When crystalline MoZr on amorphous ZrO2 with 7 O/nm² between them is calculated with DFT (r2SCAN) (remark: a learned potential made the glass; this method failed its lab check), the metal gate effective work function is 3.774 eV.
We ran DFT (r2SCAN) on MgMo on amorphous Al2O3 (remark: a learned potential made the glass; this method failed a lab check: effective work function on HfO₂) and found that its metal gate effective work function is 3.40 eV.
When crystalline Ru on amorphous ZrO2 with 2 O/nm² between them is calculated with DFT (r2SCAN) (remark: a learned potential made the glass; this method failed its lab check), the metal gate effective work function is 4.715 eV.
We ran DFT (r2SCAN) on Hf3Ti on amorphous SiO2 (remark: a learned potential made the glass) and found that its metal gate effective work function is 3.624 eV, its Φ_m,vac (separated metal slab) is 3.502 eV and its unrelaxed work of separation is 3.162 J/m2.
When a W3Ti/ZrO2 gate stack is calculated with DFT (r2SCAN) (remark: a learned potential made the glass; this method failed a lab check: effective work function on HfO₂), the metal gate effective work function is 3.851 eV.
We ran DFT (r2SCAN) on crystalline Ag on amorphous Al2O3 with 7 O/nm² between them (remark: a learned potential made the glass; this method failed its lab check) and found that its metal gate effective work function is 6.401 eV.
We ran DFT (r2SCAN) on crystalline Nb on amorphous HfSiO4 with 2 O/nm² between them (remark: a learned potential made the glass; this method failed its lab check) and found that its metal gate effective work function is 4.029 eV.
We ran DFT (r2SCAN) on Sb3Ta on amorphous Al2O3 (remark: a learned potential made the glass; this method failed a lab check: effective work function on HfO₂) and found that its metal gate effective work function is 4.715 eV.